First-principles data

Q: What does r²SCAN give for Ga2 Mn1 Si3 [Pbcn, no. 60]?
A: The unit-cell volume is 341.3 Å³ and the number of atoms in the cell is 24.

Q: What does GGA-PBEsol give for ZrCuSn [Pnma]?
A: The cell volume is 218.4 Å³ and the number of formula units Z is 4.

Task: estimate the r²SCAN result for Cd2Hg3Zn3Se8 [P3m1].
Answer: cell volume V 427.6 Å³ and number of formula units Z 1

Task: estimate the PET-OMat-S+D3(BJ) (machine-learned potential) result for Ga1 Se1 Te1 Tl1 [P-6m2, no. 187].
Answer: unit cell volume 237.6 Å³ and number of formula units Z 2

Task: estimate the r2SCANh result for Mo4 O19 Sr7 [C2/m, no. 12].
Answer: volume of the unit cell (60 atoms) 783.6 Å³ and volume per atom 13.06 Å³

Task: estimate the GGA-PBEsol result for As1 Bi1 Ca1 Mg1 Sr1 [Cmc21, no. 36].
Answer: volume of the unit cell 591.4 Å³ and number of atoms in the cell 20

Q: What does PET-OMat-S+D3(BJ) (machine-learned potential) give for B2Cl3I3 [Pm]?
A: The unit cell volume is 269.9 Å³ and the number of formula units Z is 1.

Task: estimate the r²SCAN result for Cr1 Re2 Se4 [P1, no. 1].
Answer: unit cell volume (14 atoms) 291.1 Å³

Task: estimate the r2SCAN+rVV10 result for magnesite (MgCO3) [R-3c].
Answer: volume of the unit cell (hexagonal axes) 275.4 Å³, number of atoms in the cell 30 and volume per atom 9.180 Å³

Task: estimate the r²SCAN result for Bi1 Br5 I1 In1 Na2 [P1, no. 1].
Answer: cell volume (10 atoms) 353.5 Å³

Task: estimate the PET-MAD-S 1.6 (machine-learned potential) result for CoNiB2 [Amm2].
Answer: unit cell volume (Z = 2) 61.76 Å³

Q: What does r²SCAN give for Au1 Cs2 I6 In1 [P4/mmm, no. 123]?
A: The volume of the conventional unit cell is 419.7 Å³ and the number of formula units Z is 1.

Q: What does r²SCAN give for Pb2 Sb4 Si1 Sn1 [I-4, no. 82]?
A: The unit cell volume is 453.6 Å³ and the number of formula units Z is 2.

Task: estimate the r²SCAN result for Au4 Cu1 In2 Sr1 [R-3m, no. 166].
Answer: cell volume (hexagonal axes) 513.1 Å³, number of atoms in the cell 24 and volume per atom 21.38 Å³

Task: estimate the r²SCAN result for Al3 Mg2 Rh1 [P63/mmc, no. 194].
Answer: cell volume 200.2 Å³ and number of atoms in the cell 12

Q: What does WC give for 14H-silicon carbide?
A: The cell volume V (28 atoms) is 293.9 Å³.

Q: What does GGA-PBEsol give for Hf3 N4 Nb1 [Pmmm, no. 47]?
A: The cell volume V (8 atoms) is 88.98 Å³.

Q: What does MACE-MPA-0 (machine-learned potential) give for Hf1 O8 Si2 Sn1 [I-4, no. 82]?
A: The unit cell volume is 240.0 Å³ and the number of atoms in the cell is 24.

Task: estimate the SevenNet-l3i5 (machine-learned potential) result for Ba2 O12 Pb1 Sn1 Ti4 [Amm2, no. 38].
Answer: unit-cell volume 591.6 Å³ and number of atoms in the cell 40

Task: estimate the r2SCAN+D3(BJ) result for C4H6O2 [Fdd2].
Answer: conventional cell volume (96 atoms) 863.9 Å³ and volume per atom 8.999 Å³

Q: What does r²SCAN give for La2 Ni1 Si3 [P6/mmm, no. 191]?
A: The cell volume (Z = 2) is 252.7 Å³.

Q: What does WC give for Hg1 Pb1 S2 [P-4m2, no. 115]?
A: The conventional cell volume is 119.7 Å³ and the number of formula units Z is 1.

Task: estimate the r2SCAN+rVV10 result for InTa2AsSe2 [P-6m2].
Answer: volume of the unit cell (Z = 1) 127.7 Å³ and volume per atom 21.29 Å³

Q: What does r²SCAN give for La5CoGe3 [P63/mcm]?
A: The unit cell volume is 505.8 Å³, the number of atoms in the cell is 18 and the volume per atom is 28.10 Å³.